{"formula": "orthorhombic GeV3C3Sn", "sg": "No. 38", "xc": "PET-MAD-S 1.6 (machine-learned potential)", "formation energy [eV per atom]": 0.34}
{"formula": "cubic NiAlCr4S8", "sg": "No. 216", "xc": "r2SCAN meta-GGA", "formation energy [eV per atom]": -1.05}
{"formula": "orthorhombic KIn(TeO3)2", "sg": "No. 62", "xc": "vdW-DF3-opt2", "formation energy [eV per atom]": -1.48}
{"formula": "hexagonal ZrPtAl", "sg": "No. 189", "xc": "r2SCAN meta-GGA", "formation energy [eV per atom]": -1.16}
{"formula": "Nb2InC", "sg": "R3m", "xc": "DFT (PBEsol)", "formation energy [eV per atom]": -0.52}
{"formula": "tetragonal Fr2CrF5", "sg": "No. 123", "xc": "r²SCAN+U", "formation energy [eV per atom]": -3.07}
{"formula": "tetragonal Li2TlNbO4", "sg": "No. 121", "xc": "r2SCAN meta-GGA", "formation energy [eV per atom]": -2.26}
{"formula": "Zr5Ge0.75Ga2.25", "sg": "No. 193", "case": "randomly substituted solid solution", "xc": "r2SCAN meta-GGA", "formation energy [eV per atom]": -0.67}
{"formula": "tetragonal RbNaSe", "sg": "No. 129", "xc": "GAM", "formation energy [eV per atom]": -0.91}
{"formula": "monoclinic Tl5NpSe4", "sg": "No. 12", "xc": "r²SCAN+rVV10", "formation energy [eV per atom]": -0.78}
{"formula": "Pb6SiSe8", "sg": "F-43m", "xc": "MACE-MPA-0 (machine-learned potential)", "formation energy [eV per atom]": -0.38}
{"formula": "trigonal BiNiUO6", "sg": "No. 147", "xc": "r²SCAN+U", "formation energy [eV per atom]": -2.04}
{"formula": "InGaSeS", "sg": "Ima2", "xc": "SCAN", "remark": "doubtful: it includes the strain energy of another functional's geometry", "formation energy [eV per atom]": -0.59}
{"formula": "tetragonal BaCu2Sb2", "sg": "No. 139", "xc": "r2SCAN meta-GGA", "formation energy [eV per atom]": -0.54}
{"formula": "trigonal CsHoMgCl6", "sg": "No. 149", "xc": "r²SCAN+rVV10", "formation energy [eV per atom]": -2.48}
{"formula": "tetragonal LaZnAl2Si", "sg": "No. 107", "xc": "r²SCAN+D3(BJ)", "remark": "doubtful: it includes the strain energy of another functional's geometry", "formation energy [eV per atom]": -0.49}